| Formula | Space group | Case | Theory | Remark | Result | experimental value |
|---|---|---|---|---|---|---|
| Y6Rh2S | P21/c | - | r2SCAN | - | volume 26.0 Å³ per atom | - |
| C19H25NO8 | P1, #1 | - | r2SCAN+rVV10 | - | hole mass (at 2° from [1−10]) 21 m_e | - |
| Ta2NbWIr | Fmm2 | - | HSEsol+SOC | - | density of states within about 0.4 eV of the Fermi level 0.457 states/eV per atom | - |
| Fe2Ni7 | P-31m, #162 | - | r2SCAN | - | formation energy -0.04 eV per atom | - |
| BaGa2O3S | Imm2, #44 | - | r2SCAN | - | isochoric specific heat at 298 K 0.399 J/(g K) | - |
| GaAs0.6875Sb0.3125/AlAs0.6875Sb0.3125 on AlAs(001) | - | - | HSE06+SOC | - | electron barrier from the first layer into the second -0.0175 eV; hole barrier from the first layer into the second 0.440 eV; computed first layer's gap 0.900 eV; computed second layer's gap 1.32 eV | - |
| MgIn2S4 | Fd-3m, #227 | S_In | r2SCAN with HSE06 band edges | further charges may be stable | transition level above valence band (+1/0) 1.27 eV; transition level below conduction band (+1/0) 1.48 eV; transition level above valence band (0/-1) 1.84 eV; transition level below conduction band (0/-1) 0.91 eV; transition level above valence band (-1/-3) 2.26 eV; transition level below conduction band (-1/-3) 0.49 eV | - |
| 1T-SnS2 | - | [1-100]–[0001] shear strain: +0.75% | r2SCAN+D3(BJ) | - | mean distance to the nearest neighbour 2.568 Å; shortest distance from S to its first shell of neighbours 2.568 Å; longest distance from S to its first shell of neighbours 2.570 Å | - |
| perovskite LaYO3 | - | p-type carriers | r2SCAN+SOC | - | Seebeck coefficient at 300 K (doping 1e+18 per cm³) 744 μV/K; Seebeck coefficient at 300 K (doping 1e+19 per cm³) 546 μV/K; Seebeck coefficient at 300 K (doping 1e+20 per cm³) 348 μV/K; Seebeck coefficient at 300 K (doping 1e+21 per cm³) 155 μV/K | - |
| Cs2NaCrBr6 | P-3m1, #164 | - | r2SCAN+U+rVV10 | - | hole mass (in the ab plane) 1.4 m_e; hole mass (along c) 4.3 m_e | - |
| amorphous 46.2TiO2–20Nb2O5–18.5Ta2O5–15.4Bi2O3 (mol%) | - | - | r2SCAN+rVV10 | a learned potential made the glass | mean Born charge (Bi) 4.58 e; mean Born charge (Nb) 6.04 e; mean Born charge (O) -2.59 e; mean Born charge (Ta) 6.38 e; mean Born charge (Ti) 5.17 e | - |
| monoclinic FePO4 | P2_1/c, #14 | - | r2SCAN+U | - | formation energy -2.19 eV per atom | FePO4 (phase not stated): formation enthalpy -299.6 kcal/mol (298 K) |
| Ti2AuNiAl2 | P-6m2, #187 | - | PBEsol | - | formation energy -0.50 eV per atom | - |
| AlUTiO6 | P-31c | - | r2SCAN+U | - | energy above hull 5 meV/atom; density 6.73 g/cm³ | - |
| SrYCuTe3 | Cmcm, #63 | free carriers (electrons) | r2SCAN+SOC | The undoped crystal's own electrons and holes change the coefficient by 10 μV/K or more up to 10¹⁹ per cm³ at 900 K, and the second set's often at heavier doping and lower temperature too. Those values hang on the gap, and on giving electrons and holes the same relaxation time. r2SCAN usually makes a gap too narrow. HSE06 gives these bands a gap of 0.97 eV | Seebeck coefficient at 300 K (doping 1e+18 per cm³) -438 μV/K; Seebeck coefficient at 300 K (doping 1e+19 per cm³) -245 μV/K; Seebeck coefficient at 300 K (doping 1e+20 per cm³) -86 μV/K; Seebeck coefficient at 300 K (doping 1e+21 per cm³) -25 μV/K | - |
| hexagonal Mn3Sn | P63/mmc | - | r2SCAN | - | unscreened plasma energy of free electrons 1.93 eV; lowest plasmon 15.44 eV; plasmonic quality −ε1/ε2 at 633 nm 0.08; sunlight absorbed by an opaque piece 44 %; daylight through a 10 nm film 28 %; mean interband ε2 from 800 to 2500 nm 40 | - |
| Rb2SeCl4I2 | I4/m, #87 | - | r2SCAN | - | lowest optical phonon at the zone centre (negative if imaginary) 18.28 cm⁻¹; mean electronic relative permittivity 4.051; long-wavelength refractive index (mean over directions) 2.013; birefringence (extraordinary less ordinary index) 0.356 | - |
| MoPt2Cu | I4/mmm | - | MACE-MPA-0 (machine-learned potential) | - | volume 14.5 Å³ per atom | - |
| stannite Cu2HgSiTe4 | I-42m, #121 | (110)-plane biaxial strain: +2% | HISS+SOC | - | computed band gap 0.75 eV | - |
| BeAlB | F-43m, #216 | temperature: 300, grain: 1 | Boltzmann equation in r2SCAN | - | mean width of the phonons, as a share of their frequency, at 300 K by the Boltzmann equation in r2SCAN 1.40 %; share of the lattice thermal conductivity that is tunnelling between modes at 300 K by the Boltzmann equation in r2SCAN 1.36 % | - |
| TiNiGe | Pnma, #62 | +2% [010] uniaxial strain, lateral dimensions fixed | PBEsol | - | lowest optical phonon at the zone centre (negative if imaginary) 105.2 cm⁻¹ | - |
| amorphous Si88Mg6Sr6 oxide | - | - | a learned potential | - | density 2.369 g/cm³; number density 66.803 atoms/nm³; mean coordination of the cations 4.178 | - |
| PbSe0.756S0.244 | Fm-3m | random alloy | r2SCAN+rVV10 | - | mixing energy 4.1 meV/atom; interaction parameter 0.045 eV per shared site; density 8.07 g/cm³; volume above Vegard's law 0.0 % | - |
| NaCaSi2 | Cmcm, #63 | - | r2SCAN | - | volume 24.0 Å³ per atom | - |
| MnSiO3(001) | Pbcn, #60 | top layer O, then SiO, from the bulk band edges | r2SCAN+U | - | surface ionization energy 6.31 eV | - |
| Y12Ni6Zn | Im-3, #204 | - | r2SCAN | the magnetic order is undecided | magnetic moment 0.10 μB per atom | - |
| trigonal Se | - | - | mBJ | - | hole mass (harmonic mean over directions) 0.627 m_e; median energy of the optical transitions 4.313 eV | hole mass 1.4 m_e (trigonal, density-of-states) |
| HfTiRh | P4/mmm, #123 | - | r2SCAN | - | field gradient Vzz (Hf) 4.67 ×10²¹ V/m²; field gradient's asymmetry (Hf) 0.00; quadrupole coupling size (Hf) 380 MHz; highest NQR line (Hf) 81.5 MHz; field gradient Vzz (Ti) 1.35 ×10²¹ V/m²; field gradient's asymmetry (Ti) 0.00 | - |
| KCeCoF6 | P-31c, #163 | - | r2SCAN+U | - | computed band gap 2.16 eV | - |
| SrNi2Sb2 | I4/mmm, #139 | - | r2SCAN | - | colour CIELAB (L*) 74; colour CIELAB (a*) 5; colour CIELAB (b*) 14; colour CIELAB (C*) 15 | - |
| MgZnGeSeBrCl3 | P3m1, #156 | - | HSEsol | - | magnetic moment 0.00 μB per atom | - |
| RbInSe2 | I4/mcm, #140 | - | r2SCAN+rVV10 | - | computed least direct gap 2.26 eV | - |